{"compound": "BaAg2Te2", "space_group": "P-1", "method": "r2SCAN+rVV10", "formation enthalpy [eV/atom]": -0.87}
{"compound": "Mg2HfB6", "space_group": "P6/mmm", "method": "r2SCAN+rVV10", "formation enthalpy [eV/atom]": -0.46}
{"compound": "Mn2VAl", "space_group": "Fm-3m", "method": "DFT (r2SCAN)", "formation enthalpy [eV/atom]": -0.36}
{"compound": "ZrPt8", "space_group": "I4/mmm", "method": "DFT (PBEsol)", "formation enthalpy [eV/atom]": -0.51}
{"compound": "RbBa2P5O15", "space_group": "Pc", "method": "HSEsol", "formation enthalpy [eV/atom]": -2.66}
{"compound": "BaEu2ZnO5", "space_group": "Pnma", "method": "PBE0", "formation enthalpy [eV/atom]": -2.60}
{"compound": "Y2ScMg", "space_group": "P4/mmm", "method": "DFT (r2SCAN)", "formation enthalpy [eV/atom]": -0.01}
{"compound": "ThCo2", "space_group": "P42/mmc", "method": "DFT (r2SCAN)", "formation enthalpy [eV/atom]": -0.07}
{"compound": "LiBaAs", "space_group": "P-6m2", "method": "PET-OMat-S (machine-learned potential)", "formation enthalpy [eV/atom]": -0.94}
{"compound": "PdNi6", "space_group": "R-3m", "method": "DFT (r2SCAN)", "formation enthalpy [eV/atom]": 0.06}
{"compound": "In2B2AsP3", "space_group": "Pm", "method": "r2SCAN-L", "formation enthalpy [eV/atom]": -0.02}
{"compound": "CaZnAl6", "space_group": "P4/mmm", "method": "DFT (PBEsol)", "formation enthalpy [eV/atom]": -0.08}
{"compound": "Ti4Ni2As3", "space_group": "P21/m", "method": "r2SCAN+rVV10", "formation enthalpy [eV/atom]": -0.87}
{"compound": "MoFe2Ni", "space_group": "P4/mmm", "method": "DFT (r2SCAN)", "formation enthalpy [eV/atom]": 0.20}
{"compound": "B2 ScCu", "space_group": "Pm-3m", "method": "MACE-MPA-0 (a learned potential that was trained on PBE), at its own relaxed structure and not DFT's", "formation enthalpy [eV/atom]": -0.28}
{"compound": "ZrHfSe2Te2", "space_group": "P2/m", "method": "hybrid DFT (HSE06)", "remark": "doubtful: it includes the strain energy of another functional's geometry", "formation enthalpy [eV/atom]": -1.28}
{"compound": "GaSb", "method": "revPBE", "formation enthalpy [eV/atom]": -0.18, "experiment": "formation enthalpy -44 kJ/mol (zincblende, 298 K)"}
{"compound": "Li9Mn10O20", "space_group": "P-1", "method": "r2SCAN+U", "formation enthalpy [eV/atom]": -2.13}
{"compound": "LuKF4", "space_group": "P4/mmm", "method": "DFT (PBEsol)", "formation enthalpy [eV/atom]": -3.65}
{"compound": "Zr2ZnAl", "space_group": "P4/mmm", "method": "DFT (r2SCAN)", "formation enthalpy [eV/atom]": -0.37}
{"compound": "MoPdZn2", "space_group": "P4/mmm", "method": "hybrid DFT (HSE06)", "formation enthalpy [eV/atom]": -0.18}
{"compound": "Ba4RhAu2", "space_group": "C2/m", "method": "DFT (r2SCAN)", "formation enthalpy [eV/atom]": -0.49}
{"compound": "VMnCoPt", "space_group": "Pmmm", "method": "DFT (r2SCAN)", "remark": "doubtful", "formation enthalpy [eV/atom]": -0.43}
{"compound": "BaIr4Si4", "space_group": "I4/m", "method": "DFT (r2SCAN)", "formation enthalpy [eV/atom]": -0.83}
{"compound": "ZrCu4Al8", "space_group": "I4/mmm", "method": "r2SCAN-L", "remark": "doubtful: it includes the strain energy of another functional's geometry", "formation enthalpy [eV/atom]": -0.27}
{"compound": "GeSiTe3", "space_group": "P21/c", "method": "r2SCAN+rVV10", "formation enthalpy [eV/atom]": 0.04}
{"compound": "Y3ZrRh4", "space_group": "P4/mmm", "method": "DFT (r2SCAN)", "formation enthalpy [eV/atom]": -0.89}
{"compound": "VCr2B4", "space_group": "Immm", "method": "DFT (r2SCAN)", "formation enthalpy [eV/atom]": -0.58}
{"compound": "Li2CaNpF8", "space_group": "C2", "method": "r2SCAN+U", "formation enthalpy [eV/atom]": -3.80}
{"compound": "La5AgIn4", "space_group": "P4/mmm", "method": "hybrid DFT (HSE06)", "remark": "doubtful: it includes the strain energy of another functional's geometry", "formation enthalpy [eV/atom]": -0.56}
{"compound": "BaNi2Sn2", "space_group": "P4/nmm", "method": "DFT (r2SCAN)", "formation enthalpy [eV/atom]": -0.36}
{"compound": "BaMg4Pd2", "space_group": "P42/mnm", "method": "DFT (r2SCAN)", "formation enthalpy [eV/atom]": -0.46}